1. Ba8Cu8O19 in #1: r2SCAN meta-GGA (remark: the magnetic order is undecided) total magnetic moment 1.97 μB per formula unit